ordered AuIn0.5Ga0.5Te2 [I-4] by r²SCAN+rVV10 → interband contribution to ε2 at 3 eV 9.5, interband contribution to ε2 at 5 eV 8.5
Mn2FeRu [F-43m] by r²SCAN → interband contribution to ε2 at 0.5 eV 87, interband contribution to ε2 at 0.75 eV 62, interband contribution to ε2 at 1 eV 64, interband contribution to ε2 at 1.25 eV 42, interband contribution to ε2 at 1.5 eV 36, interband contribution to ε2 at 2 eV 27
CaLa2Al9 [R-3m] by r²SCAN → interband contribution to ε2 at 3 eV 16, interband contribution to ε2 at 5 eV 4.7
Mg3Pd2Sn3 [Cmcm] by r²SCAN → interband contribution to ε2 at 0.5 eV 78, interband contribution to ε2 at 0.75 eV 33, interband contribution to ε2 at 1 eV 26, interband contribution to ε2 at 1.25 eV 21, interband contribution to ε2 at 1.5 eV 24, interband contribution to ε2 at 2 eV 19